1. orthorhombic AlIrSi in Pmn2$_{1}$: r2SCAN DOS at E$_{F}$ 0.29 per eV per atom
2. monoclinic PtIrLa$_{4}$Se$_{2}$ in P2/m: r2SCAN+rVV10 DOS at E$_{F}$ 0.70 per eV per atom
3. tetragonal Rh$_{4}$FeTi$_{5}$ in P4/mmm: r2SCAN DOS at E$_{F}$ 0.71 per eV per atom
4. MgNiIn3 in P21/m: r2SCAN DOS at E$_{F}$ 0.34 per eV per atom
5. orthorhombic Pt$_{3}$RhNiW in Cmcm: r2SCAN DOS at E$_{F}$ 0.73 per eV per atom
6. orthorhombic SnPdNb$_{2}$ in Immm: r2SCAN DOS at E$_{F}$ 0.72 per eV per atom
7. Ru2GdGe2 in I4/mmm: r2SCAN DOS at E$_{F}$ 0.48 per eV per atom
8. tetragonal Au$_{9}$PdMn$_{2}$ in P4/mmm: r2SCAN DOS at E$_{F}$ 0.33 per eV per atom
9. cubic Zn$_{22}$Zr in Fd$\bar{3}$m: r2SCAN DOS at E$_{F}$ 0.15 per eV per atom
10. tetragonal Sn$_{2}$AuNiSr in P4/nmm: r2SCAN DOS at E$_{F}$ 0.42 per eV per atom
11. tetragonal OsPb$_{2}$LiO$_{6}$ in I4/m: r2SCAN DOS at E$_{F}$ 0.21 per eV per atom
12. La2Pt6Si in C2/m: r2SCAN DOS at E$_{F}$ 0.38 per eV per atom
13. cubic Laves phase YCo2 in Fd-3m: r2SCAN DOS at E$_{F}$ 1.05 per eV per atom
14. hexagonal Cu$_{2}$CaGe in P6$_{3}$/mmc: r2SCAN DOS at E$_{F}$ 0.31 per eV per atom
15. tetragonal AlInCu$_{2}$Ni$_{2}$Hf$_{2}$ in P$\bar{4}$m2: r2SCAN DOS at E$_{F}$ 0.39 per eV per atom
16. MnNi3 in C2/m: r2SCAN DOS at E$_{F}$ 0.76 per eV per atom